Simulation summary

At the r2SCAN level, LaPd4Se2 in P42/mnm, #136 shows a states at the Fermi level of 0.51 per eV per atom. According to a learned potential, non-crystalline As17Sb23Se60 (at.%) (remark: the network and its density may be an artifact of the potential) has a density of 4.779 g/cm³, a number density of 32.655 atoms/nm³ and a mean coordination of 2.509. At the r2SCAN level, Ba2Cu6As3 in P-62m, #189 shows a unscreened plasma energy of free electrons of 2.19 eV, a least unscreened plasma energy over polarisations of 1.03 eV, a lowest plasmon of 12.03 eV, a sunlight absorbed by an opaque piece of 59 %, a daylight through a 10 nm film of 34 % and a width of hyperbolic range of 0.31 eV. At the r2SCAN level, PtGaSi2 in P-1, #2 shows a density of 7.69 g/cm³, an energy above competing phases of 110 meV/atom, a cohesive energy of 4.78 eV/atom and a states at Fermi level of 0.25 per eV per atom. At the r²SCAN with HSE06 band edges level, O-site N in CaZr(SO4)3 in R3c, #161 (site 18b at 0.19 0.45 0.32) shows a unpaired electrons (charge +1) of 2, a unpaired electrons (charge 0) of 1 and a unpaired electrons (charge -1) of 0.00. According to r²SCAN+rVV10, Ga3AsS3 in Cm has a lattice thermal conductivity in its best direction at 300 K by the Boltzmann equation in r2SCAN of 17.68 W/(m K). At the r2SCAN level, Ti3W3B4 in Amm2, #38 shows an electrons per atom (filled shells, Ti 3d) of 2.9, a band centre from the Fermi level (filled shells, Ti 3d) of -1.99 eV, an electrons per atom (filled shells, W 5d) of 4.9, a band centre from the Fermi level (filled shells, W 5d) of -3.09 eV, an electrons per atom (filled shells, B 2p) of 2.6 and a band centre from the Fermi level (filled shells, B 2p) of -4.03 eV. According to r²SCAN+U+rVV10, NiSb2F8·6H2O in P21/c, #14 has a quadrupole coupling size (Sb) of 469 MHz and a highest NQR line (Sb) of 141 MHz. According to r2SCAN, Lu6UO12 in R-3, #148 has an energy of formation of -3.8 eV per atom. According to r2SCAN, Mn3Fe6Ir3Ga4 in Cm, #8 has a bulk modulus of 159 GPa. According to r²SCAN+SOC, CuMnP2O7 in C2, #5 has an orbital moments (spins along b, Cu) of 0.034 μB, an orbital moments (spins along b, Mn) of -0.002 μB, an orbital moments (spins along [0.65 0 1], Cu) of 0.034 μB and an orbital moments (spins along [0.65 0 1], Mn) of -0.002 μB. According to r²SCAN shifted to the HSE06 gap, Ag2Se2O7 in P-1 has a refractive index at long wavelengths of 1.92, an electronic permittivity of 3.71, a refractive index at 589 nm of 1.98, a birefringence at long wavelengths of 0.021, a birefringence at 589 nm of 0.027 and an onset of direct absorption at 1 per μm of 3.17 eV. According to r2SCAN, Sc2Zr4Ge3C3 in C2/c, #15 has a field gradient Vzz (Sc) of 1.98 ×10²¹ V/m², a field gradient's asymmetry (Sc) of 0.18, a quadrupole coupling size (Sc) of 10.6 MHz and a highest NQR line (Sc) of 2.25 MHz. At the HSE06 level, FeGeF4 in C2/c, #15 shows a theoretical band gap of 3.6 eV. According to PBE0, MgGaAsO in Pca21, #29 has a theoretical smallest direct gap of 2.552 eV. At the r²SCAN+U level, the (011) surface of post-perovskite Fe2O3 in Cmcm (ending in O over O and O) shows a filled surface states above valence top of 0.16 eV and a tensile surface stress averaged over directions of 3.1 N/m. At the r2SCAN level, Sr3Cu2Ga9 in Immm, #71 shows a reflectance (450 nm) of 62 %, a reflectance (550 nm) of 61 %, a reflectance (633 nm) of 61 % and a reflectance (650 nm) of 61 %. According to r2SCAN, Zr5Co4Ni in Cmcm, #63 has a net moment of 0.0 μB per atom. At the r²SCAN+SOC level, electrons in Sr2Zn2Sb2O in P63/mmc, #194 (remark: The undoped crystal's own electrons and holes change the coefficient by 10 μV/K or more up to 10¹⁸ per cm³ at 900 K, and the second set's often at heavier doping and lower temperature too. Those values hang on the gap, and on giving electrons and holes the same relaxation time. r2SCAN usually makes a gap too narrow. HSE06 gives these bands a gap of 0.94 eV) shows a Seebeck coefficient at 300 K (doping 1e+18 per cm³) of -482 μV/K, a Seebeck coefficient at 300 K (doping 1e+19 per cm³) of -287 μV/K, a Seebeck coefficient at 300 K (doping 1e+20 per cm³) of -114 μV/K and a Seebeck coefficient at 300 K (doping 1e+21 per cm³) of -27 μV/K. At the PBEsol level, Mo3Au in Pm-3n, #223 shows a density of states within about 0.2 eV of the Fermi level of 0.747 states/eV per atom, a shear modulus (Hill average) of 79.92 GPa, a Young's modulus (Hill average) of 217.9 GPa, an elastic constant C11 of 485.6 GPa, an elastic constant C12 of 155.9 GPa and an elastic constant C44 of 46.94 GPa. At the r2SCAN level, Co substituting for Fe in Fe2PtNiN in P4/mmm (1 in 12) shows a density of states within about 0.4 eV of the Fermi level of 0.587 states/eV per atom, a spin polarisation near the Fermi level of -66.24 %, a net spin moment of the cell of 38.72 μB and a largest spin moment on one atom of 2.912 μB. According to PBEsol+U, RuAsO4 in I41md, #109 (remark: signs depend on the cell's orientation) has a piezoelectric strain coefficient (d15) of -1.2 pC/N, a piezoelectric strain coefficient (d31) of 0.1 pC/N and a piezoelectric strain coefficient (d33) of -0.2 pC/N. According to r2SCAN, CsSb(PO4)2 in P-3, #147 (at 600 K) has a lattice thermal conductivity of 1.3 W/(m K), an isotopically pure lattice thermal conductivity of 1.3 W/(m K), a lattice thermal conductivity in 100 nm grains of 1.2 W/(m K), a lattice thermal diffusivity of 0.55 mm²/s, an isochoric heat capacity of 2.28 MJ/(m³ K) and a heat capacity weighted anharmonic linewidth percent of frequency of 5.3. According to PBEsol, MgCd2WO6 in R3 (+3% shear strain between [0001] and [11-20]) has a lowest optical phonon at the zone centre (negative if imaginary) of 40.45 cm⁻¹, a mean electronic relative permittivity of 5.524 and a long-wavelength refractive index (mean over directions) of 2.350. At the r2SCAN level, La3ZnIn2 in P-3m1, #164 shows a wavelength (dip in reflectance) of 390 nm and a reflectance (dip in reflectance) of 49 %. According to RPBE, a U2SbTe(10-14) slab in R-3m, #166 has an adsorption energy of whole N2 in RPBE of -0.36 eV. At the r2SCAN level, PdCu2AgAu in C2/m, #12 shows a permittivity at 633 nm (ε1) of -8.8 and a permittivity at 633 nm (ε2) of 13. At the r2SCAN level, Ba2Cu in Amm2 shows an energy of formation of 0.1 eV per atom. At the r²SCAN+rVV10 level, TlNbO3 in R-3, #148 shows a hole mass (in the ab plane) of 0.62 m_e and a hole mass (along c) of 1.9 m_e. According to r²SCAN+SOC, NaMgAs in P4/nmm, #129 has a undoped Seebeck coefficient with scattering by density of states (900 K) of -883 μV/K. According to HSE06+BSE, C8H2F4O4 in C2/m (at 4.5 GPa) has a binding energy of the lowest direct exciton of 2.605 eV, an energy of the lowest bright exciton of 3.161 eV and a refractive index at 589 nm with excitons of 1.772. At the MS1 level, RbAu3S2 in P-3m1, #164 shows a mean electron mass of 0.37 electron masses.